compound; space group; method; surface energy γ [J/m²]
(0 1 1)-oriented BaY2ZnO5 surface; Pnma; r2SCAN meta-GGA; 1.1